Calculated properties

formula; theory; remark; vibrational entropy at 300 K [k_B per atom]; zero-point energy [meV/atom]
a-Te0.52Si0.48; r2SCAN+rVV10; a learned potential made the glass; 4.34; 37.3
a-Ga0.29In0.29Sn0.29Zn0.13O1.58; r2SCAN+rVV10; a learned potential made the glass; 2.50; 65.7